Simulation summary

Q: What does PET-MAD-S 1.6 (machine-learned potential) give for TaVGe [P3m1]?
A: The cell volume V is 48.45 Å³ and the number of formula units Z is 1.

Q: What does PBE+D3(BJ) give for ZrSnS4 [C2/m]?
A: The unit cell volume (12 atoms) is 267.4 Å³.